| formula | symmetry | theory | volume of the unit cell (hexagonal axes) [Å³] | number of formula units Z | volume per atom [Å³] |
|---|---|---|---|---|---|
| Nb3Ru4In | R-3m | r2SCAN | 381.0 | 3 | 15.88 |